## ZrCl2 (P-1)
r2SCAN+D4 results
E_f: -1.92 eV per atom
experiment: ZrCl2 (phase not stated): formation enthalpy = -1.734 eV/atom (298.15 K)

## potassium disilicate (Fdd2, #43)
r2SCAN+rVV10 results
E_f: -2.75 eV per atom
experiment: K2Si2O5 (phase not stated): formation enthalpy = -593.5 kcal/mol (298 K, crystalline, from the elements)